Q: What does HSE give for FrLiAg2S2 (C2/m, no. 12)?
A: The unit-cell volume is 408.4 Å³ and the number of atoms in the cell is 12.

Task: estimate the PBE+D3 result for L21 Ru2MnGa.
Answer: unit-cell volume (16 atoms) 208.8 Å³ and volume per atom 13.05 Å³

Q: What does MS-PBEl give for Ni3Sb (Pm-3m, no. 221)?
A: The volume of the conventional unit cell (Z = 1) is 50.25 Å³.

Task: estimate the r²SCAN result for LaOs2B2 (Fddd, no. 70).
Answer: volume of the conventional unit cell 614.8 Å³, number of atoms in the cell 40 and volume per atom 15.37 Å³

Task: estimate the DFT-LDA result for Ti3TaGa2C2 (P3m1, no. 156).
Answer: cell volume 105.2 Å³, number of formula units Z 1 and volume per atom 13.16 Å³

Q: What does PET-MAD-S 1.6 (machine-learned potential) give for HgP2 (P63/mmc, no. 194)?
A: The conventional cell volume (6 atoms) is 139.0 Å³.

Task: estimate the GGA-PBE result for HgTa2O6 (P21/c, no. 14).
Answer: unit cell volume 236.0 Å³ and number of atoms in the cell 18

Task: estimate the r²SCAN result for Fe4Rh3Ir (Im-3m, no. 229).
Answer: unit cell volume 215.0 Å³, number of formula units Z 2 and volume per atom 13.44 Å³